First-principles data

We ran r²SCAN on YScGa intermetallic (P-62m) and found that its average Bader volume per Y atom is 19.1 Å³, its average Bader volume per Sc atom is 15.2 Å³ and its average Bader volume per Ga atom is 37.5 Å³.

We ran r2SCAN+rVV10 on the cesium lithium osmium chloride CsLiOsCl6 (P312) and found that its average Bader volume per Cs atom is 38.6 Å³, its average Bader volume per Li atom is 3.5 Å³, its average Bader volume per Os atom is 13.8 Å³ and its average Bader volume per Cl atom is 30.4 Å³.

When ordered Zr0.5Ti0.5Co (Cmcm) is calculated with r²SCAN, the average Bader volume per Zr atom is 13.8 Å³, the average Bader volume per Ti atom is 10.6 Å³ and the average Bader volume per Co atom is 17.8 Å³.

We ran r²SCAN on the nickel platinum antimonide Ni6Pt2Sb (P-1) and found that its average Bader volume per Ni atom is 10.7 Å³, its average Bader volume per Pt atom is 16.9 Å³ and its average Bader volume per Sb atom is 15.7 Å³.